Calculated properties

Crystal; Space group; Theory; Result
TiGe2O6; C2, monoclinic; DFT-PBE; "maximum zone-centre phonon frequency ω_max of the modelled cell 928.8 cm^-1; formation energy referenced to the P3221 phases of GeO2 and TiO2 -3.679 meV atom⁻¹"
Zn4TeS3; P-43m; DFT-PBEsol; "maximum zone-centre phonon frequency ω_max of the modelled cell 290.6 cm^-1; formation energy referenced to the F-43m phases of ZnTe and ZnS 51.61 meV atom⁻¹"
magnesium zinc oxide MgZn3O4; Pm-3m, cubic; DFT-PBEsol; "maximum zone-centre phonon frequency ω_max of the modelled cell 474.6 cm^-1; formation energy referenced to the Fm-3m phases of ZnO and MgO -6.228 meV atom⁻¹"
B2AsN; P-4m2, tetragonal; DFT-PBEsol; "maximum zone-centre phonon frequency ω_max of the modelled cell 940.3 cm^-1; formation energy referenced to the F-43m phases of BN and BAs 714.3 meV atom⁻¹"